[r²SCAN+rVV10 shifted to the HSE06 gap] ordered TcSe0.5S1.5 (space group P-1, #2): refractive index extrapolated to infinite wavelength = 3.67, optical dielectric constant = 13.4, refractive index at a wavelength of 589 nm = 4.67, long-wavelength birefringence = 0.995, birefringence (λ = 589 nm) = 2.107, threshold energy for direct absorption of 1 per micrometer = 1.43 eV
[DFT (r2SCAN)] Rb4Na2AsP (space group P-6m2, #187): minimum optical phonon frequency ω_min at the Γ point (imaginary modes negative) = 47.26 1/cm
[r²SCAN+rVV10 with HSE06 band edges] cubic zinc sulfide (110)/sodium chloride (100) junction: valence band step from NaCl to ZnS = 1.60 eV, conduction band step from NaCl to ZnS = -1.68 eV
[r²SCAN+rVV10] Fm-3m VN(100) on F-43m CuBr(100): shortest film–substrate distance = 1.91 angstrom, interfacial dipole = -0.82 eV